Computed values

LDA gives hcp Sn a unit cell volume (2 atoms) of 50.97 Å³.